[r²SCAN] TlPd₅Sb (P4/mmm): cell volume = 123.4 Å³, number of formula units Z = 1, volume per atom = 17.63 Å³